DFT results

KFeGe2O6 [C2/c, monoclinic] by r2SCAN+U shifted to the HSE06 gap → onset of direct absorption at 1 per μm 4.26 eV, calculated onset above band gap 0.06 eV, onset of direct absorption at 10 per μm 4.46 eV, direct absorption at 589 nm 0.00 per μm, efficiency of an ideal solar cell 0.5 μm thick by direct absorption 0.0 %
Rb3MnH5 [I4/mcm, tetragonal] by r2SCAN → Neel temperature 19 K, mean field temperature 42 K, Curie Weiss temperature -59 K, magnon bandwidth 4.3 meV, fastest magnon speed 2.5 km/s, slowest magnon speed 0.25 km/s
ScInO3 [Pnma, orthorhombic] by HSE06 → calculated band gap 4.45 eV
Zn4STe3 [C2/m, monoclinic] by PBEsol → volume 21.1 Å³/atom
Sc2IrO6 [P42/mnm, tetragonal] by r2SCAN → electron mass (in the ab plane) 1.7 m_e, electron mass (along c) 3.0 m_e
Cd3TeSe2 [Fdd2] by r2SCAN+rVV10 → density 5.69 g/cm³, energy above competing phases 8 meV/atom, cohesive energy 2.63 eV/atom
BaLa2MoO6 [P21] by r2SCAN → density 6.52 g/cm³, energy above competing phases 113 meV/atom, cohesive energy 6.31 eV/atom
Cs2LaU3O12 [R-3m] by r2SCAN → formation energy -3.06 eV/atom
Y2ScCu4Ge4 [Immm, orthorhombic] by r2SCAN → states at the Fermi level per eV per atom of its element (Y 4d) 0.28, states at the Fermi level per eV per atom of its element (Sc 3d) 0.40, states at the Fermi level per eV per atom of its element (Cu 3d) 0.077, states at the Fermi level per eV per atom of its element (Ge 4s) 0.011, states at the Fermi level per eV per atom of its element (Ge 4p) 0.16
La2Au3Sn6 [Cmcm, orthorhombic] by r2SCAN → electrons per atom (filled shells, La 5d) 2.3, band centre from the Fermi level (filled shells, La 5d) -2.45 eV, electrons per atom (filled shells, La 4f) 0.2, band centre from the Fermi level (filled shells, La 4f) -1.70 eV, electrons per atom (filled shells, Au 5d) 9.6, band centre from the Fermi level (filled shells, Au 5d) -5.02 eV
RbNa8Ga3P6 [Pnma, orthorhombic] by r2SCAN → field gradient Vzz (Rb) 3.85 ×10²¹ V/m², field gradient's asymmetry (Rb) 0.15, quadrupole coupling size (Rb) 12.4 MHz, highest NQR line (Rb) 6.24 MHz
Ba2NpAmO6 [C2/m, monoclinic] by r2SCAN+U → energy above hull 8 meV/atom, density 8.33 g/cm³